{"compound": "RuNi3Cu4", "space_group": "P-4m2", "method": "PET-OMat-S (machine-learned potential)", "conventional cell volume (Z = 1) [Å³]": 93.90}
{"compound": "Ca₂MnRh₄As₃", "space_group": "P4̄m2", "method": "DFT-r2SCAN", "conventional cell volume (10 atoms) [Å³]": 176.0}
{"compound": "Na₂HgSnCl₆", "space_group": "R3", "method": "PET-OMat-S (machine-learned potential)", "conventional cell volume (hexagonal axes) [Å³]": 831.5, "number of formula units Z": 3}
{"compound": "Pd17In4Se4", "space_group": "I4/m", "method": "DFT-r2SCAN", "conventional cell volume [Å³]": 839.0, "number of formula units Z": 2}
{"compound": "Li₄Cu₃", "space_group": "I4/mmm", "method": "DFT-r2SCAN", "conventional cell volume (Z = 2) [Å³]": 195.4}
{"compound": "Mg₃ZnO₄", "space_group": "Pm3̄m", "method": "DFT-r2SCAN", "conventional cell volume [Å³]": 75.28, "number of formula units Z": 1}
{"compound": "HgF₂ (mercuric fluoride)", "space_group": "Fm3̄m", "method": "DFT-r2SCAN", "conventional cell volume (12 atoms) [Å³]": 170.8}
{"compound": "CuGaGe", "space_group": "P4/nmm", "method": "r2SCAN+SOC", "conventional cell volume [Å³]": 98.09, "number of formula units Z": 2}